Simulation summary

Task: estimate the LDA result for Sr2MgPbTe4 [P2/m].
Answer: calculated bandgap 1.60 eV